DFT results

formula; space group; method; remark; bulk modulus B0 [GPa]
ZnFe4F12; C2/m; r²SCAN+U; -; 68
InSnO2F; P4mm; r²SCAN+rVV10; -; 68
Ti4RuS8; C2/m; r2SCAN; -; 85
Ni3Sb2Se2; C2/m; r2SCAN; -; 93
Mg6Ga3Si2Ge; C2; PET-OMat-S (machine-learned potential); -; 54
Al5InAs6; P31m; HSE06; -; 73
Cr5Se8; C2/m; r2SCAN; -; 42
chromium metaphosphate; P-6c2; r²SCAN+U; -; 61
MoNi9Ga2; P4/mmm; r2SCAN; -; 219
CaCrFeP2; I-4m2; r2SCAN; -; 60
CaYB2O6; R-3; PBEsol; -; 100
mercury titanate; R3c; r2SCAN; -; 154
AlMoReO6; P42nm; r2SCAN; -; 274
Cs2MgBr4; I4/mmm; r2SCAN; -; 17
ScHf5N4; C2/m; r²SCAN+rVV10; -; 206
HoRuGe; Pnma; r2SCAN; -; 136
Ca8Fe3N8; C2/m; r2SCAN; -; 83
BaCaCdAs2; Cmc21; PET-OMat-S (machine-learned potential); -; 40
La3Au2Si4; C2/m; r2SCAN; -; 95
Ba2Au3; Cmcm; r2SCAN; -; 40
Mg8ZnIr7F48; R-3; r2SCAN; -; 31
Mg3NbO4; Cmmm; r2SCAN; doubtful: the cells may be in different spin or electronic states, so their differences needn't come from the stated change; 186
P2Se; P21/m; PET-OMat-S+D3(BJ) (machine-learned potential); -; 36
Ca8Mg2Ag; C2/m; r2SCAN; -; 22